Computed values

vertical HfNI/SnSe heterostructure of monolayers; r2SCAN+rVV10; binding energy per unit area: 17.61 meV/Å²; interlayer distance d: 3.581 Å; interfacial dipole: -0.144 eV